| formula | space group | functional | relative increase in electrical resistivity with temperature at 300 K [% per K] | 77 K resistivity [μΩ cm] | resistivity of a 8 nm nanowire along the most favorable of the three axes at 300 K [μΩ cm] | 300 K current-weighted mean free path of conduction electrons [nm] | Drude scattering time τ at 300 K [fs] | electronic thermal conductivity LσT at 300 K (Wiedemann–Franz) [W/m-K] |
|---|---|---|---|---|---|---|---|---|
| hexagonal Zn₃IrSc₃Ge₂ | P6̄2m | r2SCAN | 0.36 | 8.8 | 78 | 5.1 | 9.4 | 14 |